Computed values

According to PET-MAD-S 1.6 (machine-learned potential), Ag₂Sc₃Mg (P4/mmm) has a volume of the conventional unit cell of 126.0 Å³, a number of formula units Z of 1 and a volume per atom of 21.00 Å³.